Calculated properties

hybrid DFT (HSE06) gives CaNi$_3$B (space group P4mm) (in the CaPt$_3$B lattice) (remark: doubtful: a control may not isolate what it is meant to, or may not be quite as described; without LO-TO splitting) a highest phonon wavenumber at q = 0 (without LO–TO splitting) of 419 cm-1.